Simulation summary

- CaHgAl$_2$Br$_8$ in R$\bar{3}$, #148: DFT (r2SCAN) electronic band gap at the r2SCAN level without SOC 3.39 eV